{"formula": "β-silicon carbide", "xc": "r2SCAN+rVV10", "magnetic moment [μB per formula unit]": 0.00}
{"formula": "SnSr3I2", "sg": "Fddd", "xc": "r2SCAN+rVV10", "total magnetic moment [μB/formula unit]": 0.00}
{"formula": "Nb5Te4", "sg": "I4/m", "xc": "r2SCAN+rVV10", "total magnetic moment per formula unit [μB]": 0.00}
{"formula": "TiY4N4", "sg": "R-3m", "xc": "r²SCAN", "magnetic moment per formula unit [μB]": 0.00}
{"formula": "ScCo2", "sg": "Fd-3m", "xc": "r2SCAN+rVV10", "magnetic moment [μB per formula unit]": 2.08}
{"formula": "RuScCa2O6", "sg": "C2/m", "xc": "GGA-PBEsol", "remark": "another spin order may be lower", "magnetic moment [μB per formula unit]": 2.93}
{"formula": "SbO2F", "sg": "P21/c", "xc": "GGA-PBEsol", "total magnetic moment [μB/formula unit]": 0.00}
{"formula": "GaHg2CuTe4", "sg": "I-42m", "xc": "r2SCAN+rVV10", "total magnetic moment [μB/formula unit]": 0.00}
{"formula": "Lu2AsTe", "sg": "P63/mmc", "xc": "r2SCAN+rVV10", "magnetic moment [μB/formula unit]": 0.00}
{"formula": "V2ZrSeS5", "sg": "Cm", "xc": "LDA", "remark": "another spin order may be lower", "net moment m per formula unit [Bohr magnetons]": 1.79}
{"formula": "NbAlCr2Se6", "sg": "R3", "xc": "GGA-PBE", "remark": "another spin order may be lower", "magnetic moment per formula unit [μB]": 4.01}
{"formula": "Pb2FeNbO6", "sg": "Fm-3m", "xc": "HSE", "remark": "another spin order may be lower", "magnetic moment [μB per formula unit]": 5.0}